DFT results

At the DFT-r2SCAN level, In5Pd3Sc2 (No. 36) shows a closest Pd–In contact distance of 2.64 Å and a closest Sc–Pd contact distance of 2.83 Å. According to DFT-r2SCAN, ZrCd2Na3O6 (No. 12) has a closest Zr–O contact distance of 2.12 Å, a closest Cd–O contact distance of 2.27 Å and a closest Na–O contact distance of 2.37 Å. At the DFT-r2SCAN level, Sn4OF6 (P212121) shows a closest Sn–O contact distance of 2.07 Å and a closest Sn–F contact distance of 2.08 Å. At the DFT-r2SCAN level, Mn2NiPt8 (C2/m) shows a closest Mn–Pt contact distance of 2.69 Å, a Pt–Pt nearest-neighbor distance of 2.70 Å and a closest Ni–Pt contact distance of 2.71 Å. According to r2SCAN+rVV10, NiCeRbSe3 (No. 63) has a closest Ni–Se contact distance of 2.40 Å, a closest Ce–Se contact distance of 2.84 Å and a closest Rb–Se contact distance of 3.42 Å. According to r2SCAN+rVV10, Bi2Mg2Y (No. 164) has a closest Mg–Bi contact distance of 2.87 Å and a closest Y–Bi contact distance of 3.25 Å. At the r2SCAN+rVV10 level, H2BrI (No. 8) shows a closest H–Br contact distance of 1.46 Å and a closest H–I contact distance of 1.64 Å. At the DFT-r2SCAN level, Sr2AgZn3Sn4 (P-4m2) shows a closest Zn–Sn contact distance of 2.61 Å, a closest Ag–Sn contact distance of 2.78 Å and a closest Sr–Sn contact distance of 3.50 Å. At the r2SCAN+rVV10 level, C11H14ClN3O2S (No. 2) shows a closest C–Cl contact distance of 1.73 Å and a closest C–S contact distance of 1.74 Å. According to DFT-r2SCAN, Zn6AuCu3 (No. 11) has a closest Cu–Zn contact distance of 2.56 Å, a Zn–Zn nearest-neighbor distance of 2.56 Å and a closest Au–Zn contact distance of 2.65 Å. According to DFT-r2SCAN, HfAg2F6 (No. 14) has a closest Hf–F contact distance of 2.00 Å and a closest Ag–F contact distance of 2.39 Å. According to DFT-r2SCAN, Mo4La3O16F (No. 2) has a closest Mo–O contact distance of 1.74 Å, a closest La–O contact distance of 2.41 Å and a closest La–F contact distance of 2.44 Å. At the r2SCAN+rVV10 level, NpTeI (Pmmn) shows a closest Np–I contact distance of 3.12 Å and a closest Np–Te contact distance of 3.13 Å. According to DFT-r2SCAN, V2Sr4O9 (No. 165) has a closest V–O contact distance of 1.79 Å and a closest Sr–O contact distance of 2.35 Å. At the DFT-r2SCAN level, TiWSi (Pnma) shows a closest W–Si contact distance of 2.48 Å and a closest Ti–Si contact distance of 2.60 Å. According to DFT-r2SCAN, IrRhSc2 (No. 225) has a closest Sc–Ir contact distance of 2.78 Å and a closest Sc–Rh contact distance of 2.78 Å. At the r2SCAN+U level, MoInO4 (No. 164) shows a closest Mo–O contact distance of 1.72 Å and a closest In–O contact distance of 2.13 Å. At the DFT-r2SCAN level, Sn2In9Sr3 (No. 71) shows an In–In nearest-neighbor distance of 2.84 Å, a closest In–Sn contact distance of 3.01 Å, a closest Sr–Sn contact distance of 3.57 Å and a closest Sr–In contact distance of 3.59 Å. According to DFT-r2SCAN, NiSbF (No. 31) has a closest Ni–F contact distance of 2.01 Å and a closest Ni–Sb contact distance of 2.59 Å. According to r2SCAN+rVV10, Cu2AsF6 (No. 15) has a closest As–F contact distance of 1.74 Å and a closest Cu–F contact distance of 1.91 Å. At the DFT-r2SCAN level, PdK3F6 (No. 14) shows a closest Pd–F contact distance of 1.96 Å and a closest K–F contact distance of 2.53 Å. According to DFT-r2SCAN, Zn8Nb3Hf (No. 156) has a Zn–Zn nearest-neighbor distance of 2.45 Å, a closest Nb–Zn contact distance of 2.91 Å, a Nb–Nb nearest-neighbor distance of 2.92 Å and a closest Hf–Zn contact distance of 2.95 Å. According to r2SCAN+rVV10, VSbSe (No. 12) has a closest V–Se contact distance of 2.43 Å and a closest V–Sb contact distance of 2.80 Å. At the r2SCAN+rVV10 level, PtCa2Sb2 (No. 12) shows a closest Pt–Sb contact distance of 2.65 Å, a closest Ca–Pt contact distance of 3.13 Å and a closest Ca–Sb contact distance of 3.19 Å. At the DFT-r2SCAN level, LiSr3RuO6 (R-3c) shows a closest Ru–O contact distance of 1.96 Å, a closest Li–O contact distance of 2.26 Å and a closest Sr–O contact distance of 2.49 Å. According to r2SCAN+rVV10, As2Se3 (No. 12) has a closest As–Se contact distance of 2.42 Å. According to r2SCAN+U, Co2OF3 (No. 63) has a closest Co–O contact distance of 1.74 Å and a closest Co–F contact distance of 1.98 Å. According to r2SCAN+rVV10, CuNBr (No. 14) has a N–N nearest-neighbor distance of 1.09 Å and a closest Cu–Br contact distance of 2.38 Å. According to DFT-r2SCAN, PtNaAtO6 (No. 149) has a closest Pt–O contact distance of 1.99 Å, a closest At–O contact distance of 2.05 Å and a closest Na–O contact distance of 2.41 Å. At the DFT-r2SCAN level, Mo3KCsO10 (No. 2) shows a closest Mo–O contact distance of 1.71 Å, a closest K–O contact distance of 2.66 Å and a closest Cs–O contact distance of 3.04 Å. According to r2SCAN+U+rVV10, FeYKCl6 (No. 5) has a closest Fe–Cl contact distance of 2.48 Å, a closest Y–Cl contact distance of 2.63 Å and a closest K–Cl contact distance of 3.08 Å. At the r2SCAN+rVV10 level, BiTbRb2Se4 (No. 10) shows a closest Tb–Se contact distance of 2.90 Å, a closest Bi–Se contact distance of 2.95 Å and a closest Rb–Se contact distance of 3.38 Å.